Simulation summary

PtTa deposited on Al$_2$O$_3$ by r2SCAN (remark: a learned potential made the glass; this method failed a lab check: effective work function on HfO₂) → effective work function 4.30 eV